crystal  symmetry  functional  result
trigonal CaZn2As2  P-3m1, No. 164  PBEsol  volume of the conventional unit cell 101.5 Å³; number of formula units Z 1
K6Mo2O9  Fm-3m  r²SCAN  conventional cell volume (68 atoms) 1397 Å³
monoclinic NbTi2Se6  C2/m, No. 12  PBE+D3(BJ)  conventional cell volume 370.6 Å³; number of formula units Z 2
monoclinic LaMg3Sn2  C2/m, No. 12  r²SCAN  unit cell volume 625.9 Å³; number of formula units Z 4; volume per atom 26.08 Å³
monoclinic La8RhSb2  C2/m, No. 12  r²SCAN  volume of the unit cell 752.6 Å³; number of atoms in the cell 22
monoclinic ZrSnF6  P2/c, No. 13  r2SCAN+rVV10  unit-cell volume 214.7 Å³; number of formula units Z 2
In2AlGaN4  Pm  PBE  unit-cell volume 108.1 Å³; number of atoms in the cell 8
RhAl5  Amm2  MACE-MPA-0 (machine-learned potential)  unit cell volume 180.6 Å³; number of atoms in the cell 12
rhombohedral In5P2As2Sb  R3m, No. 160  PBE+D3(BJ)  volume of the conventional unit cell (hexagonal axes) 865.3 Å³; number of formula units Z 3
tetragonal In2NAs  P-4m2, No. 115  optB88-vdW  volume of the conventional unit cell 89.72 Å³; number of formula units Z 1; volume per atom 22.43 Å³
monoclinic KSb5S8  Pc, No. 7  PBEsol  unit-cell volume (Z = 4) 1399 Å³
hexagonal GaS  P-6m2, No. 187  MACE-MPA-0+D3(BJ) (machine-learned potential)  cell volume 176.5 Å³; number of atoms in the cell 8
monoclinic PbZrSiO5  C2/c, No. 15  r²SCAN  cell volume 441.0 Å³; number of formula units Z 4; volume per atom 13.78 Å³
Ru2TaIn  Fm-3m  r2SCAN+rVV10  cell volume (16 atoms) 251.5 Å³; volume per atom 15.72 Å³
tetragonal Hf2CoN2  I4/mmm, No. 139  PBEsol  volume of the conventional unit cell (Z = 2) 113.3 Å³
trigonal V2Au3N  P-3m1, No. 164  r²SCAN  conventional cell volume (Z = 1) 84.90 Å³; volume per atom 14.15 Å³
tetragonal Ca4Bi2O  I4/mmm, No. 139  HSE06  unit-cell volume 372.6 Å³; number of formula units Z 2
GdCoIn5  P4/mmm  r²SCAN  unit cell volume (Z = 1) 155.3 Å³
trigonal TiNb2S6  P-3m1, No. 164  vdW-DF3-opt2  unit cell volume 167.4 Å³; number of formula units Z 1; volume per atom 18.60 Å³
trigonal La2Se3  P-3m1, No. 164  PET-MAD-S 1.6 (machine-learned potential)  cell volume V 152.8 Å³; number of formula units Z 1; volume per atom 30.57 Å³
SrAl2HfO6  R32  LDA  cell volume V (hexagonal axes) 296.0 Å³; number of atoms in the cell 30
FeNiAl2  Pmmm  r²SCAN  unit cell volume (Z = 1) 48.76 Å³
monoclinic CuF3  C2/m, No. 12  r2SCAN+D3(BJ)  volume of the unit cell (16 atoms) 192.2 Å³; volume per atom 12.01 Å³
InTe  Fm-3m  MACE-MPA-0 (machine-learned potential)  unit cell volume (Z = 4) 249.6 Å³